[PBE] Be₂CaGe₂ (P4/nmm): conventional cell volume = 160.3 Å³, number of atoms in the cell = 10
[EAM (force field)] MoPd₂ (Immm): conventional cell volume = 95.06 Å³, number of formula units Z = 2
[r2SCAN] Co₂Ni₃Te (P6₃/m): unit-cell volume (36 atoms) = 489.2 Å³, volume per atom = 13.59 Å³
[PBEsol] CsS₂Sb (P2₁/c): conventional cell volume = 505.0 Å³, number of formula units Z = 4, volume per atom = 31.56 Å³